DFT results

| Formula | Symmetry | System | Method | Remark | Result |
|---|---|---|---|---|---|
| C28H22N4O2 | P-1, no. 2 | - | r2SCAN+rVV10 | - | elastic constant (C44) 6.0 GPa; elastic constant (C55) 4.7 GPa; elastic constant (C66) 10.7 GPa; elastic constant (C14) 1.9 GPa; elastic constant (C15) 1.9 GPa; elastic constant (C16) 2.5 GPa |
| MgTa3B8 | P6/mmm, no. 191 | - | r2SCAN-L | - | formation energy -0.54 eV per atom |
| Cs2Li2NpSe4 | C2/m, no. 12 | - | r2SCAN+rVV10 | - | electron density of states mass 9.4 m_e; effective density of conduction states at 300 K 7.2e+20 per cm³; distance to the next conduction band of its spin 0.01 eV; hole mass 3.4 m_e; hole density of states mass 4.2 m_e; effective density of valence states at 300 K 2.2e+20 per cm³ |
| HfZrCu4Al2 | P-6m2, no. 187 | - | r2SCAN meta-GGA | - | calculated band gap 0.00 eV |
| Hf3PtAu2Zn3 | P-62m, no. 189 | - | r2SCAN meta-GGA | - | formation energy -0.58 eV per atom |
| scheelite-type NaIO4 | I41/a | - | HSE06, corrected for spin-orbit coupling | - | calculated least direct gap 4.13 eV |
| LiHf2N3 | P-3m1, no. 164 | - | PBE0-1/3 | - | calculated band gap 4.23 eV |
| YScTe | P4/nmm, no. 129 | - | SG4 | without LO-TO splitting | highest zone-center phonon frequency 275 cm⁻¹ |
| Ag3Bi3SnSe8 | R-3m, no. 166 | - | r2SCAN+rVV10 | - | states at Fermi level with spin-orbit coupling 0.015 per eV per atom |
| Ti2NbCu6 | P6/mmm, no. 191 | - | PET-MAD-S 1.6 (machine-learned potential) | - | formation energy -0.06 eV per atom |
| In4AlP4As | I-4m2, no. 119 | - | GFN1-xTB (tight binding) | without LO-TO splitting | highest zone-center phonon frequency 369 cm⁻¹ |
| C2H10MoN2O10S2 | C2/c, no. 15 | - | r2SCAN+U+rVV10 | - | elastic constant (C46) 6.1 GPa |
| YbMn2Ge2 | I4/mmm, no. 139 | - | PBEsol+SOC | 4f levels left out | calculated band gap 0.00 eV |
| CsMgI3 | P6_3/mmc, no. 194 | - | r2SCAN+rVV10 shifted to the HSE06 gap | - | onset of direct absorption at 1 per μm 4.74 eV; calculated onset above band gap 0.69 eV; onset of direct absorption at 10 per μm 5.57 eV; direct absorption at 589 nm 0.00 per μm; efficiency of an ideal solar cell 0.5 μm thick by direct absorption 0.0 % |
| SrAg2GaSi | I4mm | (100) surface, 4.4 Å film | DFT (PBEsol) | - | surface energy 0.98 J/m² |
| NpSeBr9 | P2_1/m, no. 11 | - | r2SCAN+rVV10 | - | other spins edge below the valence band top 0.40 eV; other spins edge above the conduction band bottom 0.86 eV |